compound; symmetry; functional; result
CdSnSTe; P1; PET-OMat-S (machine-learned potential); "unit cell volume 446.4 Å³; number of formula units Z 4"
vacancy-ordered double perovskite Cs2SnCl6; Fm-3m; DFT-PBE; unit cell volume (36 atoms) 1244 Å³
ZnSnN2; R-3m; TPSS; cell volume (hexagonal axes, 12 atoms) 137.2 Å³
Fe3B; I-42m; DFT-PBE; "conventional cell volume 307.2 Å³; number of atoms in the cell 32"
ZrAuGa; P-6m2; DFT (r2SCAN); conventional cell volume (6 atoms) 111.0 Å³
NbZrTi2O8; P422; DFT (r2SCAN); volume of the conventional unit cell (12 atoms) 124.5 Å³
Co2AgSn4; R-3m; r²SCAN-L; volume of the unit cell (hexagonal axes, Z = 3) 417.3 Å³
TiS3; P21/m; RPBE; "volume of the conventional unit cell 188.6 Å³; number of formula units Z 2; volume per atom 23.57 Å³"
ZrTi2Nb; F-43m; DFT (r2SCAN); "cell volume V 305.0 Å³; number of atoms in the cell 16"
ScMg2Ni; Cmcm; DFT (r2SCAN); "unit cell volume 302.6 Å³; number of atoms in the cell 16"
NaTlSe2S; Cm; hybrid DFT (HSE06); "volume of the conventional unit cell (Z = 2) 295.2 Å³; volume per atom 29.52 Å³"
AlB2-type CrB2; P6/mmm; r²SCAN+D4; "unit cell volume 23.16 Å³; number of atoms in the cell 3"
Rb2Sr2TeO6; C2/m; DFT (r2SCAN); "conventional cell volume 420.4 Å³; number of atoms in the cell 22"
LiInSe2; Pmc21; DFT (r2SCAN); "conventional cell volume 210.4 Å³; number of atoms in the cell 8"
Au8Sn; I4/mmm; hybrid DFT (HSE06); "cell volume V 326.2 Å³; number of atoms in the cell 18"
wurtzite ZnSe; -; hybrid DFT (HSE06); "volume of the unit cell 92.80 Å³; number of formula units Z 2"